First-principles data

r2SCAN and r2SCAN+rVV10 run on AgCuInGaTe4 (I-4) finished: maximum polar-mode LO frequency ω_LO = 212 cm⁻¹
r2SCAN+U run on CuMgCoF6 (C2/c), at 300 K finished: median mean free path Λ of thermal energy carriers = 8.0 nm, median speed of heat-carrying phonons = 2.6 km s⁻¹, κ-weighted median phonon relaxation time = 3.1 ps
r2SCAN run on HfTe (hafnium telluride) (I4₁md, No. 109), (110) face finished: electron work function = 3.51 eV
r2SCAN run on CaSn₂O₄ (calcium tin oxide) (Imma, No. 74), (011) face, terminated by a half layer of Ca, with Sn beneath finished: vertical relaxation of surface calcium (negative towards the centre of the slab) = -0.28 angstrom